Simulation summary

formula & space group & method & spectral width of the hyperbolic regime [eV] & mean imaginary part of the interband dielectric function from 800 to 2500 nm \\
\hline
intermetallic CaPd4ZnGa2 & R-3m, No. 166 & r²SCAN & 0.00 & 26 \\
intermetallic TiAuZnAl & Pmmm, No. 47 & r²SCAN & 0.00 & 39 \\
intermetallic Li3Hg2Tl & P4/mmm, No. 123 & r²SCAN & 0.00 & 31 \\
intermetallic CeAuIn & P-62m, No. 189 & r²SCAN & 0.00 & 35 \\
Ba2NiCu3Si2 & P3m1 & r²SCAN & 0.00 & 21 \\
lanthanum rhodium iridium silicide La2RhIr3Si4 & P-4m2, No. 115 & r²SCAN & 0.00 & 36 \\
intermetallic MgPtZn & Imma, No. 74 & r²SCAN & 0.00 & 33 \\
intermetallic Y3Rh2Ag & P4/mmm, No. 123 & r²SCAN & 0.00 & 26 \\